Task: estimate the DFT (r2SCAN) result for CoW2 (space group No. 140) (remark: The state that began with all its spins parallel has lost its moments, and lies 2.5 meV per spin above this order in r2SCAN, which is far less than parallel spins do in the model. So its spins don't follow the model, and none of these values can be relied on).
Answer: magnon bandwidth 191 meV and fastest magnon speed 66 km/s

Q: What does DFT (r2SCAN) give for Al10Cr2Mg (space group No. 63)?
A: The magnon bandwidth is 338 meV.